DFT results

When cubic Au3 Ge1 [No. 221] is calculated with GGA-PBEsol (remark: without LO-TO splitting), the ω_max(Γ) is 129 cm^-1.

We ran r2SCAN+rVV10 on tetragonal Au1 Cl6 Cs2 Li1 [No. 139] and found that its average Bader charge of Cs is 0.88 e, its average Bader charge of Li is 0.91 e, its average Bader charge of Au is 0.87 e and its average Bader charge of Cl is -0.59 e.